Simulation summary

1. ScTa6Nb2 (Immm): HSE06 density of states N(E) averaged over approximately EF ± 0.4 eV 1.088 states/eV per atom, ΔE_mix vs. I4/mmm ScNb8 and I4/mmm ScTa8 5.705 meV atom⁻¹
2. ZrMnFeP2 (I-4m2), neutral P vacancy, cell size N_atoms = 25: GGA-PBEsol density of states N(E) averaged over approximately EF ± 0.4 eV 0.757 states/eV per atom, near-EF spin polarization -9.62 %, net magnetic moment of the simulation cell (spin only) 4.22 μ_B, largest local spin magnetic moment μ_spin 1.595 μ_B
3. CaLa2Pd3 (P4/mmm), Y replacing La, 1 out of 8: MVS density of states N(E) averaged over approximately EF ± 0.4 eV 0.630 states/eV per atom
4. MgTiPd14 (P4/mmm), neutral Pd vacancy (site 1 of 5), 32-atom cell: r²SCAN density of states N(E) averaged over approximately EF ± 0.4 eV 1.015 states/eV per atom
5. Fe5Ni4Si3 (Imm2), Imm2-ordered, unlike-pair fraction 67%: GGA-PBEsol density of states N(E) averaged over approximately EF ± 0.4 eV 0.872 states/eV per atom, near-EF spin polarization -44.98 %, largest local spin magnetic moment μ_spin 2.580 μ_B
6. BaIrIn4 (Pmma): r²SCAN density of states N(E) averaged over approximately EF ± 0.4 eV 0.326 states/eV per atom
7. Cu3Au-type Ni3Sn: r²SCAN density of states N(E) averaged over approximately EF ± 0.4 eV 0.766 states/eV per atom
8. BaSr3Hg4In4 (Pm): BEEF-vdW density of states N(E) averaged over approximately EF ± 0.4 eV 0.543 states/eV per atom
9. MnCr2GeTe6 (R3), Co replacing Cr (site 1 of 2), 1 out of 6: r²SCAN density of states N(E) averaged over approximately EF ± 0.4 eV 0.361 states/eV per atom, near-EF spin polarization 52.10 %, net magnetic moment of the simulation cell (spin only) 25.25 μ_B, largest local spin magnetic moment μ_spin 3.720 μ_B
10. Al5Te6 (C2/m), lattice fixed to that of In5Te6: optB88-vdW density of states N(E) averaged over approximately EF ± 0.4 eV 0.315 states/eV per atom
11. Sc4AgGa2Al (R-3m), neutral Ag vacancy, cell size N_atoms = 32: mBEEF density of states N(E) averaged over approximately EF ± 0.4 eV 0.676 states/eV per atom
12. hcp Cu, +1.5% biaxial strain in the (0001) plane: HSE06 density of states N(E) averaged over approximately EF ± 0.4 eV 0.224 states/eV per atom
13. Pt3Cu2 (C2/m): MS1 density of states N(E) averaged over approximately EF ± 0.4 eV 0.775 states/eV per atom
14. inverse Heusler Mn2CoGe (F-43m), Ni replacing Ge, 1 out of 8: GGA-PBEsol (remark: doubtful: the average over energy may be far from the value at the Fermi level itself, and can even change the other way) density of states N(E) averaged over approximately EF ± 0.4 eV 0.825 states/eV per atom, near-EF spin polarization 41.28 %
15. Mg7Au (Fm-3m), neutral Au-on-Mg antisite (next to 2 Au and 10 Mg), cell size N_atoms = 64: HSE06 (remark: doubtful) density of states N(E) averaged over approximately EF ± 0.4 eV 0.433 states/eV per atom
16. La2Ru2GeSi (P4mm), neutral native Ru interstitial, cell size N_atoms = 24: MVS density of states N(E) averaged over approximately EF ± 0.4 eV 0.605 states/eV per atom
17. MnRhCoGe (F-43m): GGA-PBEsol density of states N(E) averaged over approximately EF ± 0.4 eV 0.390 states/eV per atom, near-EF spin polarization 45.01 %, isotropic shear modulus μ (Hill approximation) 79.73 GPa, E_VRH 213.3 GPa, elastic stiffness c11 284.6 GPa, elastic stiffness c12 186.4 GPa
18. Nb11Mo (C2/m), neutral Nb vacancy (site 5 of 5), cell size N_atoms = 36: r²SCAN density of states N(E) averaged over approximately EF ± 0.4 eV 1.227 states/eV per atom
19. B1 YP: MS1 density of states N(E) averaged over approximately EF ± 0.4 eV 0.067 states/eV per atom
20. Mo2NiPt (Pmm2), 3/3 superlattice: r²SCAN density of states N(E) averaged over approximately EF ± 0.4 eV 0.710 states/eV per atom
21. WMo11 (Immm): vdW-DF-C09 density of states N(E) averaged over approximately EF ± 0.4 eV 0.650 states/eV per atom
22. Ni2AgAl (Fmmm): r²SCAN density of states N(E) averaged over approximately EF ± 0.4 eV 0.412 states/eV per atom, maximum zone-centre phonon frequency ω_max of the modelled cell 306.6 cm^-1
23. Ta2Nb2Ru5Co (P-1): r²SCAN density of states N(E) averaged over approximately EF ± 0.4 eV 0.575 states/eV per atom, energy per atom referenced to the Cm-ordered phase with 80% unlike pairs -0.095 meV atom⁻¹
24. Ti5Ge2Sb (I4/mcm), neutral Sb vacancy, cell size N_atoms = 32: LDA density of states N(E) averaged over approximately EF ± 0.4 eV 1.183 states/eV per atom